DFT results

We ran GFN1-xTB (tight binding) on In₂AlP₂As (No. 156) and found that its unit cell volume is 147.6 Å³ and its number of atoms in the cell is 6.